When rhombohedral Ba2ThSnO6 [R-3] is calculated with DFT (r2SCAN), the total spin moment is 0.00 μB/formula unit.

When tetragonal LaZn3Si [I4mm] is calculated with DFT (PBEsol), the total spin moment is 0.00 μB/formula unit.

We ran DFT (r2SCAN) on hexagonal LaHg3 [P63/mmc] and found that its total spin moment is 0.00 μB/formula unit.

When orthorhombic Gd6Co2Al [Immm] is calculated with DFT (r2SCAN), the total spin moment is 0.00 μB/formula unit.

We ran DFT (r2SCAN) on orthorhombic Y2CoSe [Cmcm] and found that its total spin moment is 0.00 μB/formula unit.

When NiBi2 [Fm-3m] is calculated with r2SCAN+rVV10, the total spin moment is 0.00 μB/formula unit.

When trigonal WRu2Co3 [P3m1] is calculated with DFT (PBEsol) (remark: another spin order may be lower), the total spin moment is 3.08 μB/formula unit.

When orthorhombic KThP3O10 [P212121] is calculated with DFT (r2SCAN), the total spin moment is 0.00 μB/formula unit.

When hexagonal Hf2SnB2 [P-6m2] is calculated with DFT (r2SCAN), the total spin moment is 0.00 μB/formula unit.

When Fe2AgGe [P3] is calculated with DFT (r2SCAN) (remark: the magnetic order is undecided), the total spin moment is 4.22 μB/formula unit.

We ran optB88-vdW on tetragonal CaPdCoSb2 [P-4m2] and found that its total spin moment is 0.00 μB/formula unit.

When Li3MnN2 [Ibam] is calculated with DFT (r2SCAN), the total spin moment is 0.99 μB/formula unit.

We ran DFT (r2SCAN) on NiAs-type CoSb [P63/mmc] and found that its total spin moment is 0.00 μB/formula unit.

When orthorhombic Hf2Ir5Mn [Amm2] is calculated with BEEF-vdW (remark: another spin order may be lower), the total spin moment is 3.36 μB/formula unit.

When orthorhombic YAlTe3 [Ama2] is calculated with r2SCAN+rVV10, the total spin moment is 0.00 μB/formula unit.

We ran DFT (r2SCAN) on orthorhombic NdScTe3 [Cmcm] (remark: 4f moments left out) and found that its total spin moment is 0.00 μB/formula unit.

When orthorhombic BaAgCuTe2 [Pnma] is calculated with r2SCAN+rVV10, the total spin moment is 0.00 μB/formula unit.

We ran DFT (r2SCAN) on rambergite (MnS) and found that its total spin moment is 0.00 μB/formula unit.

We ran DFT (r2SCAN) on orthorhombic NbWNi6 [Pmm2] and found that its total spin moment is 0.00 μB/formula unit.

When CaCo2O6 [P-31m] is calculated with TM, the total spin moment is 4.00 μB/formula unit.

When CaZnSi [P63/mmc] is calculated with DFT (r2SCAN), the total spin moment is 0.00 μB/formula unit.

When monoclinic RbI2Br [Cm] is calculated with r2SCAN+rVV10, the total spin moment is 0.00 μB/formula unit.

When rhombohedral PuPt5 [R3m] is calculated with PBEsol+SOC, the total spin moment is 0.00 μB/formula unit.

When tetragonal MnAu6Zn [I4mm] is calculated with DFT (r2SCAN), the total spin moment is 0.00 μB/formula unit.